DFT results

AuPt2Ba2 (Immm, #71) | r2SCAN | ρλ along the worst axis 65.2 ×10⁻¹⁶ Ω m²
GaTi4C2Sb (P-6m2, #187) | r2SCAN | ρλ along the worst axis 62.4 ×10⁻¹⁶ Ω m²
AuPd5H4 (C2/m, #12) | r2SCAN | ρλ along the worst axis 19.8 ×10⁻¹⁶ Ω m²
Mg3PtGa3Si2 (P-62m) | r2SCAN | ρλ along the worst axis 26.1 ×10⁻¹⁶ Ω m²
Sc3MnC4 (Immm) | r2SCAN | ρλ along the worst axis 109 ×10⁻¹⁶ Ω m²
Rh2YCa (P4/mmm, #123) | r2SCAN | ρλ along the worst axis 12.4 ×10⁻¹⁶ Ω m²
Al3Ir (Cmcm, #63) | r2SCAN | ρλ along the worst axis 38.1 ×10⁻¹⁶ Ω m²
Ag2Zn (P-3m1) | r2SCAN | ρλ along the worst axis 8.71 ×10⁻¹⁶ Ω m²
Nb2Ba3O7 (I4/mmm, #139) | r2SCAN | ρλ along the worst axis 259 ×10⁻¹⁶ Ω m²
BiGa3Pd4La2 (P-4m2, #115) | r2SCAN | ρλ along the worst axis 50.0 ×10⁻¹⁶ Ω m²
Mn8NbTi3 (P3m1, #156) | r2SCAN | ρλ along the worst axis 59.4 ×10⁻¹⁶ Ω m²
Pd12MnSc3 (P4/mmm, #123) | r2SCAN | ρλ along the worst axis 16.5 ×10⁻¹⁶ Ω m² | spin polarization of the current -15 %
CoYGe (Pnma, #62) | r2SCAN | ρλ along the worst axis 54.2 ×10⁻¹⁶ Ω m²
Rh9FeMn2 (P4/mmm, #123) | r2SCAN | ρλ along the worst axis 13.9 ×10⁻¹⁶ Ω m²
SnPtNb14 (Cmmm, #65) | r2SCAN | ρλ along the worst axis 16.2 ×10⁻¹⁶ Ω m²
Pd5PbSb (P4/mmm) | r2SCAN | ρλ along the worst axis 17.1 ×10⁻¹⁶ Ω m²